First-principles data

ordered LiZn$_{0.5}$Cd$_{0.5}$As (P$\bar{4}$m2) by HSEsol => volume of the conventional unit cell (6 atoms) 110.5 Å³
TmAu$_3$ (Pmmn) by LDA => volume of the conventional unit cell 144.2 Å³, number of formula units Z 2
V$_3$RuCo$_2$Si$_3$ (Imm2) by GGA-PBEsol => volume of the conventional unit cell (Z = 2) 249.3 Å³
Sc$_3$TiN$_4$ (Cmmm) by r²SCAN => volume of the conventional unit cell (Z = 2) 172.6 Å³
HfZrGe$_2$O$_8$ (I$\bar{4}$m2) by vdW-DF3-opt2 => volume of the conventional unit cell 283.2 Å³, number of formula units Z 2, volume per atom 11.80 Å³
Ti3TaAl4 (C2) by r²SCAN => volume of the conventional unit cell 260.2 Å³, number of atoms in the cell 16
Pt$_3$Ni$_2$Au (P4/mmm) by GGA-PBEsol => volume of the conventional unit cell (Z = 1) 83.27 Å³
LaLuS$_3$ (Pnma) by MACE-MPA-0 (machine-learned potential) => volume of the conventional unit cell 484.6 Å³, number of formula units Z 4
Ga$_5$AlN$_6$ (Cmmm) by r²SCAN => volume of the conventional unit cell (Z = 2) 220.7 Å³, volume per atom 9.197 Å³
ZrCd3 (I4/mmm) by GGA-PBEsol => volume of the conventional unit cell 326.8 Å³, number of atoms in the cell 16
Cu$_2$HgGeSe$_3$S (Cm) by r²SCAN => volume of the conventional unit cell 357.4 Å³, number of formula units Z 2
In$_2$GaP$_3$ (P3m1) by r²SCAN => volume of the conventional unit cell 143.5 Å³, number of formula units Z 1